DFT results

| Formula | Method | Remark | Result |
|---|---|---|---|
| F-43m GaAs(110) on R-3m RbLaS2(10-11) | r2SCAN+rVV10 with HSE06 band edges | - | VBM of GaAs relative to RbLaS2 1.45 eV; CBM of GaAs relative to RbLaS2 -0.668 eV |
| GaP(110) [F-43m]/K2SiF6(110) [Fm-3m] interface | r2SCAN+rVV10 with HSE06 band edges | - | VBM of GaP relative to K2SiF6 5.43 eV; CBM of GaP relative to K2SiF6 -2.56 eV |
| F-43m ZnS(110) on I-42d CuAlSe2(110) | r2SCAN+rVV10 with HSE06 band edges | - | VBM of ZnS relative to CuAlSe2 -1.03 eV |
| KNdS2(0001) [R-3m]/V2O5(001) [P2_1/m] interface | r2SCAN+rVV10 with HSE06 band edges | 4f levels left out | VBM of KNdS2 relative to V2O5 2.18 eV; CBM of KNdS2 relative to V2O5 2.41 eV |
| Si(110) [Fd-3m]/RbTbSe2(10-14) [R-3m] interface | r2SCAN+rVV10 with HSE06 band edges | 4f levels left out | VBM of Si relative to RbTbSe2 1.09 eV; CBM of Si relative to RbTbSe2 -0.337 eV |
| SrCaSn(100) [Pnma]/TaON(100) [P2_1/c] interface | r2SCAN+rVV10 with HSE06 band edges | - | VBM of SrCaSn relative to TaON 2.47 eV; CBM of SrCaSn relative to TaON 0.0159 eV |
| In2O3(100) [Ia-3]/Cu2ZnGeS4(001) [I-42m] interface | r2SCAN+rVV10 with HSE06 band edges | - | VBM of In2O3 relative to Cu2ZnGeS4 -2.14 eV; CBM of In2O3 relative to Cu2ZnGeS4 -1.20 eV |
| K3Bi(10-11) [P6_3/mmc]/In4Sn3O12(01-1) [P-1] interface | r2SCAN+rVV10 with HSE06 band edges | - | VBM of K3Bi relative to In4Sn3O12 3.07 eV; CBM of K3Bi relative to In4Sn3O12 0.460 eV |